{"compound": "CoAlTeO6", "space_group": "No. 15", "method": "r²SCAN+U", "ρ [g/cm³]": 5.65}
{"compound": "CrTa2O8", "space_group": "Pnma", "method": "DFT-r2SCAN", "ρ [g/cm³]": 5.17, "decomposition energy (negative if stable) [meV/atom]": -5, "atomisation energy per atom [eV/atom]": 6.43}
{"compound": "non-crystalline S-Ge-Se (36 at.% Ge and 20 at.% Se, balance S)", "method": "r²SCAN+rVV10", "remark": "a learned potential made the glass", "mass density [g/cm³]": 3.313, "Young's modulus (Y) [GPa]": 18.5, "mean number of nearest neighbours": 2.69, "mean bond length [angstrom]": 2.288, "energy of formation [eV/atom]": -0.254}
{"compound": "Zn0.56Sn0.34W0.1Ox glass", "method": "r²SCAN+rVV10", "remark": "a learned potential made the glass", "mass density [g/cm³]": 6.34}
{"compound": "HfPd8", "space_group": "I4/mmm", "method": "DFT-r2SCAN", "ρ [g/cm³]": 12.40, "mean nearest-neighbour (NN) spacing [angstrom]": 2.775, "lattice parameter a [angstrom]": 8.361, "length of lattice vector c [angstrom]": 3.947, "mean Hf-site bond distance (CN = 12) [angstrom]": 2.780}
{"compound": "ZrNbO4", "space_group": "P21/c", "method": "DFT-r2SCAN", "ρ [g/cm³]": 5.52}
{"compound": "non-crystalline Se-As-Te-Si (18 at.% As, 13.1 at.% Te and 5 at.% Si, balance Se)", "method": "a learned potential", "mass density [g/cm³]": 4.304, "atom density [atoms/nm³]": 31.584, "mean number of nearest neighbours per atom": 2.295}
{"compound": "Fe6Co", "space_group": "No. 148", "method": "DFT-r2SCAN", "ρ [g/cm³]": 8.08}
{"compound": "SrNiBi2", "space_group": "No. 129", "method": "r²SCAN+rVV10", "ρ [g/cm³]": 8.63}
{"compound": "ikunolite (Bi4S3)", "method": "optB86b-vdW", "ρ [g/cm³]": 7.83, "DOS at the Fermi level [per eV per atom]": 0.16, "lab value": "density 7.97 g/cm³ (ikunolite, natural mineral, about 8% of S replaced by Se, X-ray cell)"}
{"compound": "BaNi", "space_group": "R-3m", "method": "r²SCAN+rVV10", "ρ [g/cm³]": 5.10, "decomposition energy (negative if stable) [meV/atom]": 39, "atomisation energy per atom [eV/atom]": 3.53, "DOS at the Fermi level [per eV per atom]": 0.67}
{"compound": "Hg2CdTeSe2", "space_group": "No. 36", "method": "r²SCAN+rVV10", "ρ [g/cm³]": 7.20, "decomposition energy (negative if stable) [meV/atom]": 43, "atomisation energy per atom [eV/atom]": 2.12, "DOS at the Fermi level [per eV per atom]": 0.00}
{"compound": "Pd2Si3", "space_group": "No. 194", "method": "DFT-PBEsol", "ρ [g/cm³]": 6.341, "mean nearest-neighbour (NN) spacing [angstrom]": 2.459, "lattice parameter a [angstrom]": 3.854, "length of lattice vector c [angstrom]": 12.09, "mean Pd-site bond distance (CN = 8) [angstrom]": 2.515}
{"compound": "Tl2Ni2O7", "space_group": "No. 227", "method": "DFT-r2SCAN", "ρ [g/cm³]": 9.04, "decomposition energy (negative if stable) [meV/atom]": -12, "atomisation energy per atom [eV/atom]": 3.89}
{"compound": "Sc3WN5", "space_group": "C2/m", "method": "DFT-r2SCAN", "ρ [g/cm³]": 5.90, "atomisation energy per atom [eV/atom]": 6.40}
{"compound": "Sn6C5Si5", "space_group": "P3m1", "method": "DFT-r2SCAN", "ρ [g/cm³]": 5.178, "mean nearest-neighbour (NN) spacing [angstrom]": 2.181, "lattice parameter a [angstrom]": 3.685, "length of lattice vector c [angstrom]": 24.90, "mean C-site bond distance (CN = 4) [angstrom]": 2.206}